Computed values

Cu4I3Cl (space group P-43m) by r²SCAN+rVV10 -> cell volume V (8 atoms) 197.8 Å³, volume per atom 24.73 Å³
ReMo2TaS8 (space group Pmm2) by r²SCAN+D3(BJ) -> cell volume (12 atoms) 215.2 Å³
LaPtCuAl2 (space group P4/nmm) by r²SCAN -> unit cell volume (Z = 2) 192.0 Å³
Pt5Mn (space group Cmmm) by SevenNet-0 (machine-learned potential) -> cell volume V 183.1 Å³, number of formula units Z 2
silica (space group C2/c) by MACE-MPA-0+D3(BJ) (machine-learned potential) -> cell volume V (24 atoms) 339.0 Å³
monoclinic chromium(II) sulfide by r²SCANh -> volume of the conventional unit cell (Z = 4) 137.8 Å³
Ge4SeS3 (space group P1) by r²SCAN+rVV10 -> unit-cell volume 388.3 Å³, number of formula units Z 2
Si3B22C4 (space group P1) by r²SCAN -> cell volume V 238.1 Å³, number of atoms in the cell 29, volume per atom 8.210 Å³
B12GeC2 (space group Cm) by MACE-MPA-0 (machine-learned potential) -> cell volume 239.3 Å³, number of atoms in the cell 30, volume per atom 7.978 Å³
Nb2MoRu (space group P4/mmm) by PET-OMat-S (machine-learned potential) -> cell volume V (4 atoms) 66.09 Å³, volume per atom 16.52 Å³
Ti (space group P6/mmm) by DFT-LDA -> unit cell volume 47.81 Å³, number of atoms in the cell 3
anatase titanium dioxide by GGA-PBE -> unit cell volume (Z = 4) 140.0 Å³
SnV (space group I4/mmm) by r²SCAN -> unit cell volume (8 atoms) 152.4 Å³
Ga2In2PSb3 (space group R-3m) by r²SCAN -> conventional cell volume (hexagonal axes) 576.7 Å³, number of formula units Z 3
LaPt3Al2 (space group P6/mmm) by GGA-PBEsol -> cell volume V 107.0 Å³, number of formula units Z 1
Nb5WSn2 (space group P-4m2) by r²SCAN -> cell volume V (8 atoms) 145.9 Å³
GaV2Ti (space group Cmcm) by GGA-PBEsol -> unit cell volume (Z = 4) 230.1 Å³
schafarzikite-type MnSb2O4 by r²SCAN -> volume of the unit cell 457.2 Å³, number of atoms in the cell 28
Sn3Au2PtLu3 (space group Imm2) by GGA-PBEsol -> cell volume V (Z = 2) 418.7 Å³
HfCa2Ba4O8 (space group I4/mmm) by GGA-PBEsol -> unit-cell volume (30 atoms) 557.6 Å³
CrMnF5 (space group C2/c) by r²SCAN+U -> cell volume V 361.8 Å³, number of formula units Z 4, volume per atom 12.92 Å³
Bi3CsGe2As6O24 (space group P-3) by r²SCAN -> volume of the conventional unit cell 459.7 Å³, number of formula units Z 1
ScLuNa2Te4 (space group P2/m) by B1WC -> unit cell volume (Z = 1) 232.3 Å³
IrNiGe2 (space group P2_1/c) by r²SCAN -> cell volume V 231.7 Å³, number of atoms in the cell 16